First-principles data

Pb4SSe2Te (R3m) / GGA-PBEsol / volume of the unit cell (hexagonal axes) 692.4 Å³ / number of formula units Z 3
Tl3Bi2I9 (P21/c) / r²SCAN+rVV10 / volume of the unit cell 2302 Å³ / number of formula units Z 4
Hg2ZnS3 (P3m1) / MACE-MPA-0 (machine-learned potential) / volume of the unit cell 148.3 Å³ / number of formula units Z 1 / volume per atom 24.72 Å³
double perovskite Ba2ScSbO6 / r²SCAN / volume of the unit cell 555.6 Å³ / number of formula units Z 4 / volume per atom 13.89 Å³